Simulation summary

* PtTiGeSi in P4mm: GGA-PBEsol unit-cell volume (4 atoms) 60.07 Å³, volume per atom 15.02 Å³
* MgSnZn<sub>2</sub>Te<sub>4</sub> in I-4: r²SCAN+rVV10+SOC volume of the unit cell (16 atoms) 530.7 Å³, volume per atom 33.17 Å³
* HgZnSe<sub>2</sub> in Cm: r²SCAN unit cell volume 413.9 Å³, number of formula units Z 4
* HfP<sub>2</sub>O<sub>6</sub>F<sub>2</sub> in P-3m1: SevenNet-l3i5+D3(BJ) (machine-learned potential) conventional cell volume (11 atoms) 154.8 Å³
* type-II clathrate Na<sub>3</sub>Si<sub>17</sub>: revTPSS cell volume V 3174 Å³, number of atoms in the cell 160
* fluorite-type CoSi<sub>2</sub> in Fm-3m: optB88-vdW cell volume 155.0 Å³, number of formula units Z 4
* CoNiCu5 in Cm: EAM (force field) unit cell volume 162.4 Å³, number of formula units Z 2
* MgCd2HgSe4 in I-42m: DFT-LDA unit-cell volume 435.6 Å³, number of formula units Z 2
* MgTi<sub>4</sub>N<sub>5</sub> in I4/m: r²SCAN cell volume (20 atoms) 189.6 Å³
* GaBP2 in R3m: vdW-DF-C09 unit cell volume (hexagonal axes, 12 atoms) 192.3 Å³
* La<sub>3</sub>BiSe<sub>3</sub> in C2/m: r²SCAN+D3(BJ)-ATM volume of the conventional unit cell 1018 Å³, number of atoms in the cell 28
* CuMnSbSe<sub>4</sub> in P222: r²SCAN unit cell volume (Z = 1) 180.6 Å³
* monoclinic Cu<sub>2</sub>SnS<sub>3</sub>: PET-OMAD-S (machine-learned potential) unit cell volume 468.4 Å³, number of atoms in the cell 24, volume per atom 19.52 Å³
* Mg<sub>4</sub>HfTiSe<sub>8</sub> in P222<sub>1</sub>: MS2 volume of the unit cell 672.6 Å³, number of atoms in the cell 28, volume per atom 24.02 Å³
* Ti<sub>2</sub>CrIr in Fm-3m: PET-OMat-S (machine-learned potential) volume of the unit cell 230.9 Å³, number of formula units Z 4
* FeSi-type OsSi: MACE-MPA-0 (machine-learned potential) volume of the conventional unit cell (8 atoms) 107.9 Å³, volume per atom 13.49 Å³
* Ag5BiF8 in C2/m: r²SCAN volume of the unit cell 453.1 Å³, number of formula units Z 2
* LiYSe<sub>2</sub> in P3m1: r²SCAN cell volume V (4 atoms) 101.3 Å³, volume per atom 25.33 Å³
* ZnWSe4 in P21212: PET-OMAD-S (machine-learned potential) cell volume V 262.4 Å³, number of atoms in the cell 12
* monoclinic LaPO<sub>4</sub>: PET-OMat (a learned potential that was trained on PBE), at its own relaxed structure and not DFT's unit cell volume 315.1 Å³, number of formula units Z 4, volume per atom 13.13 Å³
* La<sub>2</sub>Ag<sub>4</sub>MgIn in P4/mmm: r²SCAN conventional cell volume 188.2 Å³, number of formula units Z 1
* WPt in P4/mmm: r²SCAN unit-cell volume (2 atoms) 30.58 Å³
* InMoO4 in Cmmm: r²SCAN+U unit cell volume (Z = 2) 144.6 Å³, volume per atom 12.05 Å³
* BaMgZrTiO<sub>6</sub> in F-43m: PBEsol+U unit cell volume (Z = 4) 522.7 Å³
* GaH<sub>2</sub>Cl<sub>3</sub> in Cmcm: r²SCAN+rVV10 unit-cell volume (Z = 4) 487.2 Å³
* Ti<sub>2</sub>Zr<sub>2</sub>CN<sub>3</sub> in R-3m: rev-vdW-DF2 unit-cell volume (hexagonal axes, Z = 3) 263.6 Å³, volume per atom 10.98 Å³
* PdBe<sub>2</sub> in P6<sub>3</sub>/mmc: r²SCAN unit cell volume 119.6 Å³, number of atoms in the cell 12, volume per atom 9.970 Å³
* FrRbNaSb in P-3m1: B1WC unit cell volume (8 atoms) 345.9 Å³
* PdNi<sub>2</sub>Tl in P4/mmm: BLYP unit-cell volume (Z = 1) 63.69 Å³
* Nb6TeSe in Pm-3: PET-OMAD-S (machine-learned potential) conventional cell volume 138.6 Å³, number of formula units Z 1, volume per atom 17.32 Å³
* LaRu12B6 in R-3m: HSE cell volume (hexagonal axes) 700.6 Å³, number of atoms in the cell 57
* RuMn<sub>2</sub>Pd in P4/mmm: GGA-PBEsol unit cell volume 53.65 Å³, number of atoms in the cell 4